Simulation summary

| crystal | symmetry | method | constant-volume heat capacity at 50 K [J/(mol K)] | constant-volume heat capacity at 100 K [J/(mol K)] | constant-volume heat capacity at 200 K [J/(mol K)] | constant-volume heat capacity at 298 K [J/(mol K)] | constant-volume heat capacity at 600 K [J/(mol K)] | constant-volume heat capacity at 1000 K [J/(mol K)] | experiment |
|---|---|---|---|---|---|---|---|---|---|
| SrGe2P2 | R-3m | r2SCAN+rVV10 | 35.0 | 75.5 | 107.5 | 116.0 | 122.5 | 124.0 | - |
| MgSb2S4 | C2/m | r2SCAN+rVV10 | 44.8 | 97.3 | 145.6 | 160.3 | 170.8 | 172.9 | - |
| Bi6Sr4O19 | I23 | r2SCAN meta-GGA | 139 | 287 | 484 | 586 | 682 | 708 | - |
| Ti2Sc2O7 | C2/m | r2SCAN meta-GGA | 23 | 75 | 158 | 204 | 251 | 265 | - |
| SbAsTeSe2 | R3m | r2SCAN+rVV10 | 62.5 | 101.0 | 118.0 | 121.5 | 124.0 | 124.5 | - |
| CaZrV2O8 | I-4m2 | r2SCAN meta-GGA | 26 | 91 | 176 | 220 | 271 | 288 | - |
| Zn3N2 | Ia-3 | r2SCAN meta-GGA | 24.5 | 54.5 | 87.5 | 104.0 | 118.5 | 122.5 | heat capacity = 25.708 cal/(mol K) (298 K) |
| HgAg2SiTe2Se2 | C2 | r2SCAN+rVV10 | 98.4 | 148.0 | 180.0 | 189.6 | 196.8 | 198.4 | - |
| Zn3TeS2 | Cc | r2SCAN meta-GGA | 43.8 | 89.4 | 127.2 | 138.6 | 147.0 | 148.8 | - |
| lithium manganese arsenate (LiMnAsO4) | Pnma | r2SCAN+U | 19.6 | 58.1 | 106.4 | 131.6 | 160.3 | 168.7 | - |
| ZrU2K3O9 | P3m1 | r2SCAN+U | 69 | 176 | 279 | 320 | 357 | 368 | - |
| ordered In0.5Ga0.5N | I-42d | r2SCAN meta-GGA | 6.2 | 15.8 | 28.8 | 37.0 | 45.8 | 48.4 | - |
| ordered Mg0.5Cd0.5Se | P3m1 | r2SCAN+rVV10 | 18.2 | 32.8 | 43.8 | 47.0 | 49.2 | 49.6 | - |
| BaEu2PtO5 | P-4b2 | r2SCAN meta-GGA | 53.1 | 112.5 | 169.2 | 192.6 | 215.1 | 220.5 | - |
| hexagonal yttrium(III) oxide (Y2O3) | P-3m1 | r2SCAN meta-GGA | 15.0 | 43.5 | 82.0 | 100.5 | 117.5 | 122.0 | Y2O3 (bixbyite, Ia-3): heat capacity = 102 J/(mol K) (300 K) |
| ordered CuGaTe0.5Se1.5 | C2 | r2SCAN meta-GGA | 35.2 | 68.0 | 89.6 | 94.8 | 98.4 | 99.2 | - |